Within DFT (r2SCAN), tetragonal Mg3Au4Ga (P4/mmm, tetragonal) is found to have a mean interband ε″ (800–2500 nm) of 43.
orthorhombic YCoGa4 (Pmma, orthorhombic) was studied in DFT (r2SCAN), where its mean interband ε″ (800–2500 nm) equals 31.